Computed values

| Crystal | Space group | Functional | Heat of formation [eV atom⁻¹] |
|---|---|---|---|
| Ni$_{14}$CrSb | No. 123 | r2SCAN | 0.01 |